Calculated properties

compound	symmetry	method	result
TiWMoIr	F-43m	PBEsol	volume of the unit cell 239.6 Å³; number of atoms in the cell 16
Mg2Ga	P-62c	r²SCAN	volume of the unit cell 357.5 Å³; number of atoms in the cell 18
tetragonal SrTiO3	-	PET-OMat-S (machine-learned potential)	volume of the unit cell 244.7 Å³; number of formula units Z 4
In2AlGa3P6	P1	PBEsol	volume of the unit cell 261.4 Å³; number of formula units Z 1
Sr3C	Cmme	PBEsol	volume of the unit cell (Z = 4) 552.7 Å³
ScRhNi2	P4/mmm	SevenNet-0 (machine-learned potential)	volume of the unit cell 54.85 Å³; number of atoms in the cell 4
Ca2(Se2O5)(SeO3)	P-1	r²SCAN	volume of the unit cell (Z = 2) 391.6 Å³
Th3Ni3Sb4	R3m	r²SCAN	volume of the unit cell (hexagonal axes, 30 atoms) 794.7 Å³